ZnAl8As9 [I-4m2, tetragonal] / r2SCAN / magnetic moment per formula unit: 0.00 μB
AgCo4 [I4/m] / PBEsol (remark: another spin order may be lower) / magnetic moment per formula unit: 6.54 μB